Simulation summary

* hexagonal LaCu2 [P6/mmm, hexagonal]: PBE magnetic moment per formula unit 0.00 μB
* trigonal Mn9CoPt2 [P-3m1, trigonal]: r2SCAN (remark: not the ground state) total magnetization per formula unit 32.99 Bohr magnetons
* LuYO2(O2) [Cm]: r2SCAN total magnetic moment 0.00 μB/formula unit
* monoclinic KC3ON4H [C2/c, monoclinic]: PBE0 magnetic moment per formula unit 0.00 μB
* trigonal Sb2S [P-3m1, trigonal]: r²SCAN+D4 total magnetic moment per formula unit 0.00 μB
* orthorhombic PbI2 [Pbcn, orthorhombic]: r²SCAN+rVV10 total magnetic moment 0.00 μB per formula unit
* FeNiGe2O6 [R-3]: PBE (remark: not the ground state; doubtful) total spin moment per formula unit 6.0 μB
* Fe2SiSe4 [Pnma]: r2SCAN magnetic moment 0.00 μB/formula unit
* Ti2FeIr [P4/mmm]: vdW-DF2 magnetic moment per formula unit 0.62 μB
* tetragonal Cu2FeI4 [I-42m, tetragonal]: HSE03 net moment 0.00 μB/formula unit
* rhombohedral MnBi2Se2Te2 [R3m, rhombohedral]: LDA (remark: another spin order may be lower) magnetic moment 5.00 μB per formula unit
* rhombohedral TaSeS [R3m, rhombohedral]: r²SCAN+rVV10 total magnetization per formula unit 0.70 Bohr magnetons